First-principles data

According to BEEF-vdW, AgCu7 [#10] has a density of states within about 0.2 eV of the Fermi level of 0.268 states/eV per atom.
According to PBEsol, Mo2Fe3Ni4 [#12] has an energy of formation of 0.0 eV/atom.